At the HSE06+SOC level, hole carriers in Ca₂BO₃Cl (space group No. 14) (remark: The holes are so heavy that they may hop rather than move in bands, which the calculation assumes) shows a maximum S²σ/τ at 300 K of 9.4 ×10¹⁰ W/(m K² s), a maximum S²σ/τ at 600 K of 12 ×10¹⁰ W/(m K² s) and a maximum S²σ/τ at 900 K of 12 ×10¹⁰ W/(m K² s).
According to HSE06+SOC, holes in CsIO3 (space group R3m) has a maximum S²σ/τ at 300 K of 3.9 ×10¹⁰ W/(m K² s), a maximum S²σ/τ at 600 K of 10 ×10¹⁰ W/(m K² s) and a maximum S²σ/τ at 900 K of 18 ×10¹⁰ W/(m K² s).
According to r2SCAN+SOC, hole carriers in SnIn₂ZnSb₄ (space group No. 121) (remark: The undoped crystal's own electrons and holes change the coefficient by 10 μV/K or more up to 10¹⁹ per cm³ at 300 K, up to 10¹⁹ at 600 K and up to 10²⁰ at 900 K, and the second set's often at heavier doping and lower temperature too. Those values, of which some even have their sign reversed, hang on the gap, and on giving electrons and holes the same relaxation time. r2SCAN usually makes a gap too narrow. HSE06 gives these bands a gap of 0.22 eV) has a maximum power factor divided by relaxation time at 600 K with a Seebeck coefficient magnitude of at least 100 μV/K of 13 ×10¹⁰ W/(m K² s) and a maximum power factor divided by relaxation time at 900 K with a Seebeck coefficient magnitude of at least 100 μV/K of 27 ×10¹⁰ W/(m K² s).
At the HSE06+SOC level, free carriers (electrons) in LaSe₂ (space group No. 14) shows a maximum S²σ/τ at 300 K of 2.5 ×10¹⁰ W/(m K² s), a maximum S²σ/τ at 600 K of 7.4 ×10¹⁰ W/(m K² s) and a maximum S²σ/τ at 900 K of 14 ×10¹⁰ W/(m K² s).
At the r2SCAN+SOC level, free carriers (electrons) in InCu₄Dy (space group No. 216) (remark: The undoped crystal's own electrons and holes change the coefficient by 10 μV/K or more up to 10²⁰ per cm³ at 300 K, up to 10²⁰ at 600 K and up to 10²⁰ at 900 K, and the second set's often at heavier doping and lower temperature too. Those values, of which some even have their sign reversed, hang on the overlap, and on giving electrons and holes the same relaxation time. r2SCAN can close a real gap. In the DFT code and without spin-orbit coupling, HSE06 gives these bands no gap) shows a maximum S²σ/τ at 300 K of 7.2 ×10¹⁰ W/(m K² s), a maximum S²σ/τ at 600 K of 25 ×10¹⁰ W/(m K² s) and a maximum S²σ/τ at 900 K of 48 ×10¹⁰ W/(m K² s).
According to r2SCAN+SOC, hole carriers in Ta₂Ca₄O₉ (space group No. 165) (remark: The holes are so heavy that they may hop rather than move in bands, which the calculation assumes) has a maximum S²σ/τ at 300 K of 4.5 ×10¹⁰ W/(m K² s) and a maximum S²σ/τ at 600 K of 3.4 ×10¹⁰ W/(m K² s).
At the r2SCAN+SOC level, electrons in Ba5Cd2Sb4O2 (space group C2/m) (remark: The undoped crystal's own electrons and holes change the coefficient by 10 μV/K or more up to 10¹⁸ per cm³ at 300 K, up to 10¹⁹ at 600 K and up to 10²⁰ at 900 K, and the second set's often at heavier doping and lower temperature too. Those values hang on the gap, and on giving electrons and holes the same relaxation time. r2SCAN usually makes a gap too narrow. HSE06 gives these bands a gap of 0.37 eV) shows a maximum S²σ/τ at 300 K of 8.4 ×10¹⁰ W/(m K² s), a maximum S²σ/τ at 600 K of 16 ×10¹⁰ W/(m K² s) and a maximum S²σ/τ at 900 K of 20 ×10¹⁰ W/(m K² s).
At the HSE06+SOC level, free carriers (electrons) in Ag₂CaSiTe₄ (space group No. 121) shows a maximum S²σ/τ at 300 K of 7.2 ×10¹⁰ W/(m K² s), a maximum S²σ/τ at 600 K of 16 ×10¹⁰ W/(m K² s) and a maximum S²σ/τ at 900 K of 23 ×10¹⁰ W/(m K² s).
At the r2SCAN+SOC level, free carriers (electrons) in CuYCaSeS₂ (space group No. 63) shows a maximum S²σ/τ at 300 K of 5.4 ×10¹⁰ W/(m K² s), a maximum S²σ/τ at 600 K of 14 ×10¹⁰ W/(m K² s) and a maximum S²σ/τ at 900 K of 25 ×10¹⁰ W/(m K² s).
At the r2SCAN+SOC level, holes in BaAs2O6 (space group C2/c) shows a maximum S²σ/τ at 300 K of 9.8 ×10¹⁰ W/(m K² s), a maximum S²σ/τ at 600 K of 17 ×10¹⁰ W/(m K² s) and a maximum S²σ/τ at 900 K of 20 ×10¹⁰ W/(m K² s).
At the HSE06+SOC level, electrons in Ag2O3 (space group Fdd2) shows a maximum S²σ/τ at 300 K of 13 ×10¹⁰ W/(m K² s), a maximum S²σ/τ at 600 K of 29 ×10¹⁰ W/(m K² s) and a maximum S²σ/τ at 900 K of 42 ×10¹⁰ W/(m K² s).
According to r2SCAN+U+SOC, free carriers (electrons) in PtNiBa₂O₆ (space group No. 164) (remark: The undoped crystal's own electrons and holes change the coefficient by 10 μV/K or more up to 10¹⁸ per cm³ at 900 K, and the second set's often at heavier doping and lower temperature too. Those values hang on the gap, and on giving electrons and holes the same relaxation time. HSE06 gives these bands a gap of 2.47 eV) has a maximum S²σ/τ at 300 K of 14 ×10¹⁰ W/(m K² s), a maximum S²σ/τ at 600 K of 25 ×10¹⁰ W/(m K² s) and a maximum S²σ/τ at 900 K of 31 ×10¹⁰ W/(m K² s).
According to HSE06+SOC, free carriers (electrons) in wolframite-type TaScO₄ has a maximum S²σ/τ at 300 K of 29 ×10¹⁰ W/(m K² s), a maximum S²σ/τ at 600 K of 41 ×10¹⁰ W/(m K² s) and a maximum S²σ/τ at 900 K of 41 ×10¹⁰ W/(m K² s).
At the HSE06+SOC level, free carriers (electrons) in chalcopyrite CuBSe₂ (space group No. 122) shows a maximum power factor divided by relaxation time at 300 K with a Seebeck coefficient magnitude of at least 100 μV/K of 2.8 ×10¹⁰ W/(m K² s) and a maximum power factor divided by relaxation time at 600 K with a Seebeck coefficient magnitude of at least 100 μV/K of 31 ×10¹⁰ W/(m K² s).
At the HSE06+SOC level, hole carriers in ordered In₀.₂Al₀.₈Sb (space group No. 44) shows a maximum power factor divided by relaxation time at 300 K with a Seebeck coefficient magnitude of at least 100 μV/K of 5.4 ×10¹⁰ W/(m K² s).
At the r2SCAN+SOC level, hole carriers in Cr₂PbK₂O₈ (space group No. 166) (remark: The holes are so heavy that they may hop rather than move in bands, which the calculation assumes) shows a maximum S²σ/τ at 300 K of 17 ×10¹⁰ W/(m K² s), a maximum S²σ/τ at 600 K of 19 ×10¹⁰ W/(m K² s) and a maximum S²σ/τ at 900 K of 18 ×10¹⁰ W/(m K² s).
At the r2SCAN+SOC level, hole carriers in glaserite-type K₃NaSe₂O₈ (remark: The holes are so heavy that they may hop rather than move in bands, which the calculation assumes) shows a maximum S²σ/τ at 300 K of 17 ×10¹⁰ W/(m K² s), a maximum S²σ/τ at 600 K of 19 ×10¹⁰ W/(m K² s) and a maximum S²σ/τ at 900 K of 18 ×10¹⁰ W/(m K² s).
According to HSE06+SOC, hole carriers in In₃AsTeSe₂ (space group No. 8) has a maximum S²σ/τ at 300 K of 9.7 ×10¹⁰ W/(m K² s), a maximum S²σ/τ at 600 K of 19 ×10¹⁰ W/(m K² s) and a maximum S²σ/τ at 900 K of 24 ×10¹⁰ W/(m K² s).
According to r2SCAN+SOC, free carriers (electrons) in Sn₂Li₇ (space group No. 65) (remark: The undoped crystal's own electrons and holes change the coefficient by 10 μV/K or more up to 10²¹ per cm³ at 300 K, up to 10²¹ at 600 K and up to 10²¹ at 900 K, and the second set's often at heavier doping and lower temperature too. Those values hang on the overlap, and on giving electrons and holes the same relaxation time. r2SCAN can close a real gap. HSE06 gives these bands no gap) has a maximum S²σ/τ at 300 K of 0.76 ×10¹⁰ W/(m K² s), a maximum S²σ/τ at 600 K of 1.4 ×10¹⁰ W/(m K² s) and a maximum S²σ/τ at 900 K of 1.1 ×10¹⁰ W/(m K² s).
At the HSE06+SOC level, hole carriers in RhKCs₂F₆ (space group No. 225) (remark: The holes are so heavy that they may hop rather than move in bands, which the calculation assumes) shows a maximum S²σ/τ at 300 K of 0.33 ×10¹⁰ W/(m K² s), a maximum S²σ/τ at 600 K of 0.25 ×10¹⁰ W/(m K² s) and a maximum S²σ/τ at 900 K of 0.34 ×10¹⁰ W/(m K² s).
According to HSE06+SOC, free carriers (electrons) in Ti₄Sr₃BaO₁₂ (space group No. 123) has a maximum power factor divided by relaxation time at 300 K with a Seebeck coefficient magnitude of at least 100 μV/K of 21 ×10¹⁰ W/(m K² s).
According to HSE06+SOC, free carriers (electrons) in Rb₂GeSi₃O₉ (space group No. 176) has a maximum S²σ/τ at 300 K of 2.8 ×10¹⁰ W/(m K² s), a maximum S²σ/τ at 600 K of 7.5 ×10¹⁰ W/(m K² s) and a maximum S²σ/τ at 900 K of 14 ×10¹⁰ W/(m K² s).
At the r2SCAN+SOC level, free carriers (electrons) in TeO₂ (space group No. 43) shows a maximum S²σ/τ at 300 K of 7.2 ×10¹⁰ W/(m K² s), a maximum S²σ/τ at 600 K of 23 ×10¹⁰ W/(m K² s) and a maximum S²σ/τ at 900 K of 41 ×10¹⁰ W/(m K² s).
At the HSE06+SOC level, hole carriers in AlLiCl₄ (space group No. 14) (remark: The holes are so heavy that they may hop rather than move in bands, which the calculation assumes) shows a maximum S²σ/τ at 300 K of 6.5 ×10¹⁰ W/(m K² s).